Simulation summary

When Rb2MnTe2 [Ibam] (at 300 K) is calculated with r2SCAN+rVV10, the phonon frequency at which cumulative κ_lat reaches 50% of the total is 25 cm⁻¹ and the phonon frequency at which cumulative κ_lat reaches 90% of the total is 68 cm⁻¹.
We ran r²SCAN on TaW7 [Im-3m, no. 229] (at 300 K) and found that its phonon frequency at which cumulative κ_lat reaches 50% of the total is 127 cm⁻¹ and its phonon frequency at which cumulative κ_lat reaches 90% of the total is 178 cm⁻¹.
We ran r²SCAN on Er2O2(CN2) [P-3m1, no. 164] (at 600 K) and found that its phonon frequency at which cumulative κ_lat reaches 50% of the total is 78 cm⁻¹ and its phonon frequency at which cumulative κ_lat reaches 90% of the total is 176 cm⁻¹.
We ran r²SCAN on β-zinc diphosphide [P21/c, no. 14] (at 300 K) and found that its phonon frequency at which cumulative κ_lat reaches 50% of the total is 47 cm⁻¹ and its phonon frequency at which cumulative κ_lat reaches 90% of the total is 84 cm⁻¹.
We ran r²SCAN on CaF2-type platinum dialuminide (at 600 K) and found that its phonon frequency at which cumulative κ_lat reaches 50% of the total is 76 cm⁻¹ and its phonon frequency at which cumulative κ_lat reaches 90% of the total is 253 cm⁻¹.
We ran r²SCAN on Ca5N2Se2 [C2/m, no. 12] (at 300 K) and found that its phonon frequency at which cumulative κ_lat reaches 50% of the total is 47 cm⁻¹ and its phonon frequency at which cumulative κ_lat reaches 90% of the total is 219 cm⁻¹.
When Cu2InGaTe4 [I-42m, no. 121] (at 600 K) is calculated with r2SCAN+rVV10, the phonon frequency at which cumulative κ_lat reaches 50% of the total is 31 cm⁻¹ and the phonon frequency at which cumulative κ_lat reaches 90% of the total is 75 cm⁻¹.
When MgO (magnesium monoxide) [Ibam, no. 72] (at 300 K) is calculated with r²SCAN, the phonon frequency at which cumulative κ_lat reaches 50% of the total is 119 cm⁻¹ and the phonon frequency at which cumulative κ_lat reaches 90% of the total is 280 cm⁻¹.